DFT results

When the inner-shell 3d electrons of Sm atoms in Sm5Si3C (P6_3/mcm) (reference: fcc samarium, in space group 225) is calculated with r2SCAN meta-GGA, the core-level binding energy shift is -0.16 eV, the initial-state contribution to the core-level shift is -0.62 eV and the relaxation contribution to the binding energy shift is 0.45 eV.